1. ZnBeSe2 in I-42d, holes: HSE06+SOC peak τ-scaled power factor σS²/τ at 600 K under the constraint abs(S) ≥ 100 μV K⁻¹ 24 ×10¹⁰ W/(m K² s)
2. hexagonal BaAuSb in #194, electrons as charge carriers: r2SCAN+SOC (remark: The undoped crystal's own electrons and holes change the coefficient by 10 μV/K or more up to 10¹⁹ per cm³ at 300 K, up to 10²⁰ at 600 K and up to 10²⁰ at 900 K, and the second set's often at heavier doping and lower temperature too. Those values, of which some even have their sign reversed, hang on the overlap, and on giving electrons and holes the same relaxation time. r2SCAN can close a real gap) maximum S²σ/τ at 300 K 5.7 ×10¹⁰ W/(m K² s), maximum S²σ/τ at 600 K 24 ×10¹⁰ W/(m K² s), maximum S²σ/τ at 900 K 47 ×10¹⁰ W/(m K² s)